NaBiF4 (P4/mmm) was studied in GGA-PBE, where its density equals 5.72 g/cm³, its energy above competing phases equals -41 meV/atom and its cohesive energy equals 3.93 eV/atom.
Ca3MgGe2 (Pn-3m) was studied in GGA-PBEsol, where its density equals 2.849 g/cm³, its mean distance to the nearest neighbour equals 3.016 Å, its lattice constant a equals 6.964 Å, its mean distance from Mg to its 4 nearest neighbours equals 3.016 Å and its mean distance from Ca to its 4 nearest neighbours equals 3.016 Å.